Computed values

Calculations on n-type carriers in MgBeSi2As4 (I-4, #82) with HSE06 with spin–orbit coupling yield a thermoelectric power at 900 K and a carrier density of 1e+18 cm⁻³ of -624 μV K⁻¹, a thermoelectric power at 900 K and a carrier density of 1e+19 cm⁻³ of -428 μV K⁻¹, a thermoelectric power at 900 K and a carrier density of 1e+20 cm⁻³ of -250 μV K⁻¹ and a thermoelectric power at 900 K and a carrier density of 1e+21 cm⁻³ of -117 μV K⁻¹.
Calculations on electrons in Mg(AsF6)2 (P-1) with r2SCAN with spin–orbit coupling yield a thermoelectric power at 900 K and a carrier density of 1e+18 cm⁻³ of -628 μV K⁻¹, a thermoelectric power at 900 K and a carrier density of 1e+19 cm⁻³ of -430 μV K⁻¹, a thermoelectric power at 900 K and a carrier density of 1e+20 cm⁻³ of -237 μV K⁻¹ and a thermoelectric power at 900 K and a carrier density of 1e+21 cm⁻³ of -77 μV K⁻¹.
With r2SCAN with spin–orbit coupling, we obtain for holes in Li16Ta2ON8 (R-3) a thermoelectric power at 900 K and a carrier density of 1e+18 cm⁻³ of 861 μV K⁻¹, a thermoelectric power at 900 K and a carrier density of 1e+19 cm⁻³ of 662 μV K⁻¹, a thermoelectric power at 900 K and a carrier density of 1e+20 cm⁻³ of 464 μV K⁻¹ and a thermoelectric power at 900 K and a carrier density of 1e+21 cm⁻³ of 266 μV K⁻¹.
Calculations on electrons in TmMoO4Cl (C2/m) with HSE06 yield a thermoelectric power at 900 K and a carrier density of 1e+18 cm⁻³ of -682 μV K⁻¹, a thermoelectric power at 900 K and a carrier density of 1e+19 cm⁻³ of -484 μV K⁻¹, a thermoelectric power at 900 K and a carrier density of 1e+20 cm⁻³ of -289 μV K⁻¹ and a thermoelectric power at 900 K and a carrier density of 1e+21 cm⁻³ of -117 μV K⁻¹.